First-principles data

Nb5W2Mo5 [C2/m] by r2SCAN → mean Bader charge (Nb) 0.51 e, mean Bader charge (W) -0.60 e, mean Bader charge (Mo) -0.26 e
Hf3CrPt12 [P4/mmm] by r2SCAN → mean Bader charge (Hf) 2.00 e, mean Bader charge (Cr) 1.14 e, mean Bader charge (Pt) -0.59 e
AgIn4Ga [I4/mcm] by r2SCAN → mean Bader charge (Ag) -0.34 e, mean Bader charge (In) 0.15 e, mean Bader charge (Ga) -0.28 e
Li3Sc3HfSe8 [R-3m] by r2SCAN → mean Bader charge (Li) 0.91 e, mean Bader charge (Sc) 1.81 e, mean Bader charge (Hf) 2.12 e, mean Bader charge (Se) -1.28 e
Au8Zn2Sb [C2/m] by r2SCAN → mean Bader charge (Au) -0.25 e, mean Bader charge (Zn) 0.70 e, mean Bader charge (Sb) 0.60 e
Na2Zn2S3 [C2/c] by r2SCAN → mean Bader charge (Na) 0.86 e, mean Bader charge (Zn) 0.93 e, mean Bader charge (S) -1.19 e
Ba4PtTi2O10 [Cmce] by r2SCAN → mean Bader charge (Ba) 1.60 e, mean Bader charge (Pt) 1.44 e, mean Bader charge (Ti) 2.26 e, mean Bader charge (O) -1.24 e
Ba2Cu3Al5 [Ibam] by r2SCAN → mean Bader charge (Ba) 1.18 e, mean Bader charge (Cu) -1.37 e, mean Bader charge (Al) 0.35 e